First-principles data

Task: estimate the r²SCAN+rVV10 result for HgPt$_2$I$_6$ (P2$_1$/c, monoclinic).
Answer: unit cell volume (Z = 2) 643.9 Å³

Task: estimate the LDA result for Pt$_3$Si$_2$ (P-3m1, trigonal).
Answer: volume of the unit cell (Z = 1) 78.02 Å³